Q: What does r²SCAN give for BaCu4As2 [R-3m]?
A: The resistivity–mean free path product along the worst axis is 43.1 ×10⁻¹⁶ Ω m².

Q: What does r2SCAN+rVV10 give for Tl2PuSnTe4 [P2/m]?
A: The resistivity–mean free path product along the worst axis is 605 ×10⁻¹⁶ Ω m².